{"formula": "orthorhombic YRhZn2Cd2", "sg": "Imm2, #44", "xc": "SOGGA", "remark": "doubtful: the cell and its end members may not have kept one structure", "mixing energy relative to YRhZn4 and YRhCd4 in the F-43m structure [meV per atom]": 40.66}